Calculated properties

the Boltzmann equation for a metal (r2SCAN, scaled by Ziman's formula, with PBEsol's spin-orbit correction) gives Hf₈N₅ (P-4m2) an electrical resistivity due to phonon scattering at 77 K in the Ziman approximation, using r2SCAN with any correction for spin-orbit interaction of 10.03 μΩ·cm.